Calculated properties

r²SCAN+rVV10 run on Cs2PdI2Br4 (space group I4/mmm), at 300 K finished: phonon frequency below which 50% of the heat is carried = 27 cm-1, phonon frequency below which 90% of the heat is carried = 54 cm-1
r²SCAN+U shifted to the HSE06 gap run on CsMnCl₃·2H₂O (space group Pcca, orthorhombic) finished: refractive index in the long-wavelength limit = 1.64, high-frequency relative permittivity = 2.70, optical constant n at 589 nm = 1.66, long-wavelength birefringence = 0.061, birefringence at 589 nm = 0.064, Abbe value = 48
DFT (r2SCAN) run on NdP₅O₁₄ (space group P2₁/c, monoclinic) finished: Bader volume averaged over Nd sites = 16.1 Å³, Bader volume averaged over P sites = 2.9 Å³, Bader volume averaged over O sites = 16.1 Å³
DFT (r2SCAN) run on Sr2SnF8 (space group C2/m) (remark: has imaginary modes; without LO-TO splitting) finished: top zone-centre optical mode = 614 cm-1
DFT (r2SCAN) run on NdPdSb₂ (space group P4/nmm, tetragonal) finished: shear modulus = 32.0 GPa, Young modulus = 83.7 GPa, Poisson's ratio ν = 0.31, density = 8.24 g/cm³, hydrostatic bulk modulus = 71.9 GPa, universal anisotropy = 0.03
PET-MAD-S 1.6 (machine-learned potential) run on CsIn₂ClBr₂ (space group I4/mmm, tetragonal) finished: E_form = -1.28 eV atom⁻¹
OFR2 run on Ti₂ZrC (space group P6₃/mmc, hexagonal) finished: D(E) averaged from about 0.2 eV below to about 0.2 eV above EF = 0.674 states/eV per atom
hybrid DFT (HSE06) run on YAlSi (space group P6̄m2, hexagonal) finished: D(E) averaged from about 0.2 eV below to about 0.2 eV above EF = 0.143 states/eV per atom
DSH run on YOBr (space group R3̄m, rhombohedral) finished: calculated band gap = 6.20 eV
r²SCAN+rVV10 run on K₄YNp₃S₈ (space group R3̄m, rhombohedral) finished: hull distance = 0.0 meV per atom, cohesive energy Ec = 4.97 eV atom⁻¹, density = 4.72 g/cm³, heat of formation with spin-orbit effects included = -1.970 eV atom⁻¹
DFT (r2SCAN) run on Sc₄AgZnAl₂ (space group R3̄m, rhombohedral) finished: NN Sc–Zn separation = 2.90 Å, NN Sc–Al separation = 2.92 Å, NN Sc–Ag separation = 2.95 Å
DFT (r2SCAN) run on ErCrB₄ (space group Pbam, orthorhombic) finished: elastic constant C44 = 218 GPa, elastic constant C55 = 215 GPa, elastic constant C66 = 244 GPa
DFT (r2SCAN) run on Sc2Pd4Zn3 (space group C2/m) finished: width of the hyperbolic frequency range = 0.00 eV, average imaginary part of the interband relative permittivity (800–2500 nm) = 41
r²SCAN+rVV10 run on potassium tetrachloroplatinate (201) [P4/mmm]/hafnium oxide (101̄) [P2₁/c] junction finished: ideal work of separation (W_sep) = 0.58 J m⁻², shortest nearest-neighbor distance across the interface = 2.57 Å, interfacial dipole shift = -0.65 eV
DFT (r2SCAN) run on Ca₃Cu₆Zn₂ (space group Im3̄m, cubic) (remark: metallic, and in good metals electrons carry most of the heat) finished: ratio of bulk modulus to shear modulus = 2.35, longitudinal sound velocity vL = 4.37 km s⁻¹, transverse elastic wave velocity vt = 2.28 km s⁻¹, average elastic wave velocity vm = 2.55 km s⁻¹, characteristic Debye temperature Θ = 293 K, lower limit of lattice thermal conductivity = 0.74 W/m·K
DFT (LDA) run on CaAlGa₃O₇ (space group P1, triclinic) (remark: doubtful: it includes the strain energy of another functional's geometry) finished: E_form = -2.56 eV atom⁻¹